r²SCAN+rVV10 with HSE06 band edges predicts that the point defect Cl_O in Te4O9 (R-3) (site 18f at 0.03 0.18 0.9, in equilibrium with the phases into which the crystal would decompose) has a defect formation energy with EF halfway between the VBM and CBM of 1.88 eV.
PBE0 predicts that the Al_Si-Ti_Si associate in beta-silicon nitride (P63/m) has a (0/-1) defect level above the top of the valence band of 0.92 eV and a (-1/-2) defect level above the top of the valence band of 4.69 eV.
r2SCAN predicts that Zn3IrSc3Ge2 (P-62m) has an ε′(633 nm) of 2.5 and an ε2 at 633 nm of 20.
PBEsol gives AlIn3Sb2As2 (R3m) (+2.4% biaxial strain in the (0001) plane, other dimensions held) a lowest optical-branch frequency at the BZ center (negative for an imaginary mode) of 30.09 cm^-1.
r2SCAN predicts that AlCo6Fe5 (Immm) has an average Bader charge of Fe of 0.26 e, an average Bader charge of Co of -0.52 e and an average Bader charge of Al of 1.82 e.
PBEsol+DMFT predicts that RhNaKRbH6 (P3m1) has a largest long-lived d-shell local moment in the paramagnetic state of 0.021 μB and a maximum instantaneous local moment of a d shell of 1.047 μB.
r2SCAN gives Pd3Ni (P4/mmm) a volume magnetization μ0M of 0.40 T and an electron spin polarisation at εF of -61 %.
r2SCAN predicts that Al4CuAg2Ir (P3m1) (remark: without LO-TO splitting) has an ω_max(Γ) of 380 cm^-1.
r2SCAN predicts that K2PuO6 (C2/m) has a mh* (∥ c) of 1.1 m0 and a b-axis hole mass mh,b of 28 m0.
r²SCAN+rVV10 gives Ba3Ge2P4 (C2/c) an E above hull of 94 meV per atom, a cohesive energy of 4.07 eV per atom and a D_calc of 4.41 g/cm3.
AM05 predicts that AlGa4InSb6 (P3m1) has an average volume per atom of 29.9 Å^3/atom.
r²SCAN+rVV10 with HSE06 band edges predicts that Zn vacancy in Mg4ZnSe5 (R3m) (in the growth that favours it most) (remark: further charges may be stable) has a defect formation energy with EF halfway between the VBM and CBM of 1.54 eV.
PET-OMat-S (machine-learned potential) gives CuAgLa2 (Amm2) a lowest optical-branch frequency at the BZ center (negative for an imaginary mode) of 69.01 cm^-1.
r²SCAN with HSE06 band edges gives the point defect V_O in MoZnBa2O6 (Fm-3m) (remark: further charges may be stable) a (+2/+1) defect level above the top of the valence band of 2.77 eV and a (+2/+1) defect level below the bottom of the conduction band of 0.85 eV.
r²SCAN+U predicts that MoCa2O4F (C2/m) has an E above hull of 78 meV per atom and a D_calc of 4.51 g/cm3.
r2SCAN gives Fe7Mn (Im-3m) a D_calc of 7.64 g/cm3, an energy above the lowest-energy combination of other phases of 64 meV per atom, a cohesive energy of 4.42 eV per atom and a total density of states (TDOS) at EF of 0.59 per eV per atom.
r²SCAN+rVV10 gives PdNb2Se2S4 (C2/m) a bulk elastic modulus of 46 GPa.
r2SCAN gives In3Rh4Y (P4/mmm) an unscreened plasma frequency of 3.33 eV, a √⟨v_F²⟩ of 5.71 ×10⁵ m/s, a ρλ of 26.9 ×10⁻¹⁶ Ω m², a minimum plasma energy ħω_p of 3.30 eV, a max. plasma freq. of 3.39 eV and an electrical resistivity times electron mean free path (ρ·λ) for transport along the best axis of 22.2 ×10⁻¹⁶ Ω m².
r2SCAN gives PdNi6Fe (P4/mmm) a d ln M/d ln V of 0.60 and a bulk modulus of 208 GPa.
a learned potential gives Sn4Se4Br (I4/m) an energy difference E(lowest other structure found) − E(crystal) with both relaxed by an ML potential instead of DFT of 2 meV per atom.
r2SCAN gives GaYF6 (Fm-3m) an average volume per atom of 16.7 Å^3/atom.
r²SCAN+rVV10 predicts that ordered Mg0.5Zn0.5Se (P3m1) has a spontaneous electric polarisation (Ps) of 55.1 μC/cm2, an upper bound on the polarization switching barrier of 128 meV per atom, an upper bound on the polar well depth of 128 meV per atom, an ideal polarisation reversal field (upper limit) of 33.5 MV/cm and a total-energy difference E(nonpolar reference) − E(polar) of 128 meV per atom.
r2SCAN gives cubic lanthanum aluminate a D_calc of 6.55 g/cm3, an energy above the lowest-energy combination of other phases of -66 meV per atom and a cohesive energy of 6.82 eV per atom. As measured, LaAlO3 (pseudocubic perovskite, R-3c) has a density of 6.51 g/cm³ (single crystal, 298 K).
r2SCAN gives La2Pd3PtIn2 (P3m1) a rigidity modulus of 32.6 GPa, an E of 87.4 GPa, a Poisson ratio of 0.34, a D_calc of 9.60 g/cm3, a bulk modulus of 90.9 GPa and an elastic anisotropy index Aᵁ of 0.09.
r²SCAN+rVV10 gives K2ThNpTe4 (P2/m) a calculated E_gap of 0.00 eV.
r2SCAN predicts that CuZnS2O8 (C2/m) has a D_calc of 4.00 g/cm3.
r2SCAN predicts that Nb4AlC2 (P63/mmc) has an average volume per atom of 14.4 Å^3/atom.
r2SCAN predicts that lanthanum disulfide (LaS2) (Pnma) (at 300 K) has an intragrain lattice thermal conductivity along a for a grain size of 100 nm of 2.2 W/mK, an intragranular κ_lat along the b axis (grain size 100 nm) of 1.7 W/mK and a lattice contribution to the thermal conductivity along c within one grain of size 100 nm of 2.3 W/mK.
PBEsol predicts that ZnNa3 (Fm-3m) has a bulk elastic modulus of 13 GPa.
r²SCAN+rVV10 predicts that Ba6PtSb2 (P-62m) has an enthalpy of formation of -0.89 eV per atom.
r²SCAN + spin-orbit coupling predicts that holes in CuCaAsO4 (Imma) has a thermoelectric power at 900 K and a carrier density of 1e+18 cm⁻³ of 729 μV K⁻¹, a thermoelectric power at 900 K and a carrier density of 1e+19 cm⁻³ of 531 μV K⁻¹, a thermoelectric power at 900 K and a carrier density of 1e+20 cm⁻³ of 334 μV K⁻¹ and a thermoelectric power at 900 K and a carrier density of 1e+21 cm⁻³ of 145 μV K⁻¹.
PBEsol gives HgPtW (P4/nmm) (on the lattice of WPtAg) a mean NN distance of 2.702 Å and an average nearest-neighbor distance at the 12-coordinate Hg site of 2.894 Å.